Computed values

[rev-vdW-DF2] TiSe5 (Cmcm): unit-cell volume (Z = 4) = 581.8 Å³
[r2SCAN] Hf3P2 (Pnma, orthorhombic): unit-cell volume (Z = 4) = 358.0 Å³